DFT results

Calculations on Sc3Li2O5 (C2/m, #12) with PBEsol yield a unit cell volume of 199.4 Å³, a number of atoms in the cell of 20 and a volume per atom of 9.970 Å³.
Calculations on Sc2GaAlN4 (I-4) with MACE-MPA-0 (machine-learned potential) yield a unit cell volume (16 atoms) of 205.1 Å³ and a volume per atom of 12.82 Å³.